Computed values

the RPA on the spins' coupling (on r2SCAN+U's orbitals) predicts that KBiTc2O6 (Pmn21, #31) has a RPA energy difference ΔE = E(AFM) − E(FM) of -314 meV per magnetic atom.